First-principles data

NaNbSe2 in #194 | r²SCAN | unit-cell volume (8 atoms) 163.2 Å³
BaSrMg2Si2 in #99 | PET-OMat-S (machine-learned potential) | unit-cell volume 164.1 Å³ | number of atoms in the cell 6 | volume per atom 27.34 Å³
Ga3Al2As5 in #44 | PET-OMAD-S+D3(BJ) (machine-learned potential) | unit-cell volume 442.5 Å³ | number of atoms in the cell 20
TiRuIrSn in I-4m2 | PET-OMAD-S (machine-learned potential) | unit-cell volume 122.5 Å³ | number of atoms in the cell 8
Sc4IrAu2In in #12 | GGA-PBEsol | unit-cell volume 302.3 Å³ | number of formula units Z 2
Ti3Te4 in #164 | r2SCAN+D4 | unit-cell volume 176.3 Å³ | number of formula units Z 1
AsSeCl in #11 | rev-vdW-DF2 | unit-cell volume (Z = 2) 148.0 Å³
BiSbI6 in #148 | PBE+D3(BJ) | unit-cell volume (hexagonal axes, Z = 6) 1982 Å³